Cs$_2$KNaSe$_2$ [Ibam, no. 72] was studied in r2SCAN+rVV10, where its electron density-of-states effective mass equals 0.28 m0, its effective conduction band density of states (300 K) equals 3.7e+18 cm⁻³, its energy offset of the second conduction band from the first equals 0.31 eV, its m$_h$* equals 3.1 m0, its m$_{dh}$* equals 5.9 m0 and its 300 K effective density of valence-band states N$_V$ equals 3.6e+20 cm⁻³.

Within r2SCAN+rVV10, Cs$_6$AuH$_2$Br$_3$ [C2/m, no. 12] is found to have an electron density-of-states effective mass of 0.58 m0, an effective conduction band density of states (300 K) of 1.1e+19 cm⁻³, an energy offset of the second conduction band from the first of 0.22 eV, a m$_h$* of 21 m0, a m$_{dh}$* of 17 m0 and a 300 K effective density of valence-band states N$_V$ of 1.7e+21 cm⁻³.

Within r2SCAN+rVV10, Cs$_3$Y$_2$NpTe$_6$ [C2/m, no. 12] is found to have an electron density-of-states effective mass of 1.3 m0, an effective conduction band density of states (300 K) of 3.6e+19 cm⁻³, an E(next same-spin CB) − E(lowest CB) of 0.17 eV, a m$_h$* of 2.0 m0, a m$_{dh}$* of 1.8 m0 and a 300 K effective density of valence-band states N$_V$ of 6e+19 cm⁻³.

AgHg$_2$RhF$_8$ [P2/m, no. 10] was studied in r2SCAN+rVV10, where its electron density-of-states effective mass equals 0.59 m0, its effective conduction band density of states (300 K) equals 1.1e+19 cm⁻³, its energy offset of the second conduction band from the first equals 1.71 eV, its m$_h$* equals 3.6 m0, its m$_{dh}$* equals 4.9 m0 and its 300 K effective density of valence-band states N$_V$ equals 2.7e+20 cm⁻³.

Within r2SCAN+rVV10, RuHCl$_5$ [C2/c, no. 15] is found to have an electron density-of-states effective mass of 8.8 m0, an effective conduction band density of states (300 K) of 6.6e+20 cm⁻³, an E(next same-spin CB) − E(lowest CB) of 0.04 eV, a m$_h$* of 5.0 m0, a m$_{dh}$* of 7.1 m0 and a 300 K effective density of valence-band states N$_V$ of 4.8e+20 cm⁻³.

CaMgGe2O6 [C2/c] was studied in r²SCAN, where its electron density-of-states effective mass equals 0.41 m0, its effective conduction band density of states (300 K) equals 6.6e+18 cm⁻³, its energy offset of the second conduction band from the first equals 1.88 eV, its m$_h$* equals 2.6 m0, its m$_{dh}$* equals 3.6 m0 and its 300 K effective density of valence-band states N$_V$ equals 1.7e+20 cm⁻³.

ZnCo3Fe8O16 [P-4m2] was studied in r2SCAN+U, where its electron density-of-states effective mass equals 1.5 m0, its effective conduction band density of states (300 K) equals 4.5e+19 cm⁻³, its E(next same-spin CB) − E(lowest CB) equals 0.00 eV, its energy of the opposite-spin conduction band minimum above the CBM equals 2.16 eV, its m$_h$* equals 1.9 m0 and its m$_{dh}$* equals 1.8 m0.

BeZnSn$_2$As$_4$ [I-4, no. 82] was studied in r²SCAN, where its electron density-of-states effective mass equals 0.097 m0, its effective conduction band density of states (300 K) equals 7.6e+17 cm⁻³, its energy offset of the second conduction band from the first equals 0.22 eV, its m$_h$* equals 0.32 m0, its m$_{dh}$* equals 0.78 m0 and its 300 K effective density of valence-band states N$_V$ equals 1.7e+19 cm⁻³.

Within r²SCAN, orthorhombic Sr2SmCu2GaO7 [Ima2] is found to have an electron density-of-states effective mass of 2.0 m0, an effective conduction band density of states (300 K) of 7.2e+19 cm⁻³, an E(next same-spin CB) − E(lowest CB) of 0.00 eV, a m$_h$* of 0.60 m0, a m$_{dh}$* of 2.2 m0 and a 300 K effective density of valence-band states N$_V$ of 8.4e+19 cm⁻³.

Within r2SCAN+rVV10, Tl$_3$PuSb$_2$S$_6$ [P-1, no. 2] is found to have an electron density-of-states effective mass of 0.43 m0, an effective conduction band density of states (300 K) of 7.1e+18 cm⁻³, an E(next same-spin CB) − E(lowest CB) of 0.14 eV, a m$_{dh}$* of 17 m0, a 300 K effective density of valence-band states N$_V$ of 1.8e+21 cm⁻³ and an E(VB) − E(VB−1) in the spin channel of the valence-band maximum of 0.16 eV.

TlPO4·H2O [P-1] was studied in r²SCAN, where its electron density-of-states effective mass equals 0.54 m0, its effective conduction band density of states (300 K) equals 1e+19 cm⁻³, its energy offset of the second conduction band from the first equals 1.10 eV, its m$_h$* equals 4.6 m0, its m$_{dh}$* equals 7.4 m0 and its 300 K effective density of valence-band states N$_V$ equals 5.1e+20 cm⁻³.

Fr$_3$(B$_{12}$H$_{12}$)At [R-3m, no. 166] was studied in r²SCAN, where its electron density-of-states effective mass equals 0.37 m0, its effective conduction band density of states (300 K) equals 5.6e+18 cm⁻³, its energy offset of the second conduction band from the first equals 0.93 eV, its m$_h$* equals 1.2 m0, its m$_{dh}$* equals 9.1 m0 and its 300 K effective density of valence-band states N$_V$ equals 6.9e+20 cm⁻³.

KBiSnI$_6$ [P312, no. 149] was studied in r2SCAN+rVV10, where its electron density-of-states effective mass equals 1.1 m0, its effective conduction band density of states (300 K) equals 3e+19 cm⁻³, its energy offset of the second conduction band from the first equals 0.10 eV, its m$_h$* equals 2.5 m0, its m$_{dh}$* equals 4.5 m0 and its 300 K effective density of valence-band states N$_V$ equals 2.4e+20 cm⁻³.

Within r2SCAN+rVV10, Na3AmBr6 [R3] is found to have an electron density-of-states effective mass of 12 m0, an effective conduction band density of states (300 K) of 1.1e+21 cm⁻³, an E(next same-spin CB) − E(lowest CB) of 3.55 eV, an energy of the opposite-spin conduction band minimum above the CBM of 2.64 eV, a m$_h$* of 9.1 m0 and a m$_{dh}$* of 4.9 m0.

Rb3Tl3CaCl8 [R-3m] was studied in r2SCAN+rVV10, where its electron density-of-states effective mass equals 0.73 m0, its effective conduction band density of states (300 K) equals 1.6e+19 cm⁻³, its energy offset of the second conduction band from the first equals 0.22 eV, its m$_h$* equals 2.1 m0, its m$_{dh}$* equals 6.6 m0 and its 300 K effective density of valence-band states N$_V$ equals 4.2e+20 cm⁻³.

Within r2SCAN+rVV10, SrYCuTeS$_2$ [Cmcm, no. 63] is found to have an electron density-of-states effective mass of 1.0 m0, an effective conduction band density of states (300 K) of 2.6e+19 cm⁻³, an energy offset of the second conduction band from the first of 0.31 eV, a m$_h$* of 0.54 m0, a m$_{dh}$* of 1.8 m0 and a 300 K effective density of valence-band states N$_V$ of 6.3e+19 cm⁻³.

Within r2SCAN+rVV10, RbCaRhCl6 [P312] is found to have an electron density-of-states effective mass of 12 m0, an effective conduction band density of states (300 K) of 1.1e+21 cm⁻³, an energy offset of the second conduction band from the first of 0.02 eV, a m$_h$* of 12 m0, a m$_{dh}$* of 19 m0 and a 300 K effective density of valence-band states N$_V$ of 2e+21 cm⁻³.

Within r2SCAN+U, BaMo$_3$(BO$_3$)$_4$ [C2, no. 5] is found to have an electron density-of-states effective mass of 4.5 m0, an effective conduction band density of states (300 K) of 2.4e+20 cm⁻³, an E(next same-spin CB) − E(lowest CB) of 1.14 eV, a m$_h$* of 27 m0, a m$_{dh}$* of 17 m0 and a 300 K effective density of valence-band states N$_V$ of 1.8e+21 cm⁻³.

MgZn$_2$O$_3$ [Immm, no. 71] was studied in r²SCAN, where its electron density-of-states effective mass equals 0.27 m0, its effective conduction band density of states (300 K) equals 3.5e+18 cm⁻³, its m$_h$* equals 1.3 m0, its m$_{dh}$* equals 3.8 m0, its 300 K effective density of valence-band states N$_V$ equals 1.9e+20 cm⁻³ and its energy separation between the two highest valence bands equals 0.15 eV.

Within r²SCAN, Ag$_2$PdF$_7$ [C2/c, no. 15] is found to have an electron density-of-states effective mass of 7.3 m0, an effective conduction band density of states (300 K) of 5e+20 cm⁻³, an E(next same-spin CB) − E(lowest CB) of 0.00 eV, an energy of the opposite-spin conduction band minimum above the CBM of 0.85 eV, a m$_h$* of 7.7 m0 and a m$_{dh}$* of 5.9 m0.

Within r²SCAN, CsNa(NH$_2$)$_2$ [P3$_2$21, no. 154] is found to have an electron density-of-states effective mass of 0.43 m0, an effective conduction band density of states (300 K) of 7.2e+18 cm⁻³, an energy offset of the second conduction band from the first of 1.51 eV, a m$_h$* of 21 m0, a m$_{dh}$* of 15 m0 and a 300 K effective density of valence-band states N$_V$ of 1.5e+21 cm⁻³.

Within r²SCAN, RbLiThO$_3$ [Cmcm, no. 63] is found to have an electron density-of-states effective mass of 0.52 m0, an effective conduction band density of states (300 K) of 9.4e+18 cm⁻³, an energy offset of the second conduction band from the first of 0.74 eV, a m$_h$* of 1.5 m0, a m$_{dh}$* of 3.9 m0 and a 300 K effective density of valence-band states N$_V$ of 1.9e+20 cm⁻³.

LaAuS$_2$ [P2$_1$/m, no. 11] was studied in r2SCAN+rVV10, where its electron density-of-states effective mass equals 0.49 m0, its effective conduction band density of states (300 K) equals 8.5e+18 cm⁻³, its energy offset of the second conduction band from the first equals 0.78 eV, its m$_h$* equals 0.63 m0, its m$_{dh}$* equals 2.1 m0 and its 300 K effective density of valence-band states N$_V$ equals 7.4e+19 cm⁻³.

ZnScInSe3 [P21/m] was studied in r2SCAN+rVV10, where its electron density-of-states effective mass equals 1.4 m0, its effective conduction band density of states (300 K) equals 4.2e+19 cm⁻³, its energy offset of the second conduction band from the first equals 0.00 eV, its m$_h$* equals 0.65 m0, its m$_{dh}$* equals 1.1 m0 and its 300 K effective density of valence-band states N$_V$ equals 2.8e+19 cm⁻³.

Within r2SCAN+rVV10, La$_5$AuSe$_8$ [I-4, no. 82] is found to have an electron density-of-states effective mass of 1.7 m0, an effective conduction band density of states (300 K) of 5.5e+19 cm⁻³, an energy offset of the second conduction band from the first of 0.03 eV, a m$_h$* of 0.99 m0, a m$_{dh}$* of 2.6 m0 and a 300 K effective density of valence-band states N$_V$ of 1.1e+20 cm⁻³.

Within r²SCAN, Pa$_2$MgSb$_2$N$_2$ [C2/m, no. 12] is found to have an electron density-of-states effective mass of 5.6 m0, an effective conduction band density of states (300 K) of 3.3e+20 cm⁻³, an energy offset of the second conduction band from the first of 0.08 eV, a m$_h$* of 0.59 m0, a m$_{dh}$* of 0.99 m0 and a 300 K effective density of valence-band states N$_V$ of 2.5e+19 cm⁻³.

YTiF$_7$ [P2$_1$/c, no. 14] was studied in r²SCAN, where its electron density-of-states effective mass equals 22 m0, its effective conduction band density of states (300 K) equals 2.5e+21 cm⁻³, its energy offset of the second conduction band from the first equals 0.00 eV, its m$_h$* equals 23 m0, its m$_{dh}$* equals 16 m0 and its 300 K effective density of valence-band states N$_V$ equals 1.6e+21 cm⁻³.

Within r2SCAN+rVV10, C$_{20}$H$_{10}$F$_2$N$_2$O$_2$ [P-1, no. 2] is found to have an electron density-of-states effective mass of 6.6 m0, an effective conduction band density of states (300 K) of 4.2e+20 cm⁻³, an energy offset of the second conduction band from the first of 0.16 eV, a m$_h$* of 4.7 m0, a m$_{dh}$* of 8.9 m0 and a 300 K effective density of valence-band states N$_V$ of 6.7e+20 cm⁻³.

Within r²SCAN, EuHfF$_7$ [P2$_1$, no. 4] is found to have an electron density-of-states effective mass of 14 m0, an effective conduction band density of states (300 K) of 1.3e+21 cm⁻³, an E(next same-spin CB) − E(lowest CB) of 0.00 eV, an energy of the opposite-spin conduction band minimum above the CBM of 3.74 eV, a m$_{dh}$* of 24 m0 and a 300 K effective density of valence-band states N$_V$ of 3e+21 cm⁻³.

C$_{13}$H$_9$FN$_4$O$_4$ [P-1, no. 2] was studied in r2SCAN+rVV10, where its electron density-of-states effective mass equals 6.8 m0, its effective conduction band density of states (300 K) equals 4.5e+20 cm⁻³, its energy offset of the second conduction band from the first equals 0.03 eV, its m$_h$* equals 4.2 m0, its m$_{dh}$* equals 4.1 m0 and its 300 K effective density of valence-band states N$_V$ equals 2.1e+20 cm⁻³.

C$_4$H$_8$Li$_2$N$_8$O$_{10}$ [P-1, no. 2] was studied in r2SCAN+rVV10, where its electron density-of-states effective mass equals 9.6 m0, its effective conduction band density of states (300 K) equals 7.4e+20 cm⁻³, its energy offset of the second conduction band from the first equals 0.35 eV, its m$_h$* equals 7.5 m0, its m$_{dh}$* equals 5.9 m0 and its 300 K effective density of valence-band states N$_V$ equals 3.6e+20 cm⁻³.